DFT results

C₁₆H₃₄Cu₂N₈O₂PtS₄ [P1̄]
functional: r2SCAN+rVV10
energy above hull: 211 meV/atom
cohesive energy: 4.22 eV/atom
density: 2.08 g/cm³
formation energy with spin-orbit coupling: -0.132 eV/atom

BaGeO₆Te [P3̄1c]
functional: r2SCAN
energy above hull: 0.0 meV/atom
cohesive energy: 4.76 eV/atom
density: 5.44 g/cm³
formation energy with spin-orbit coupling: -1.952 eV/atom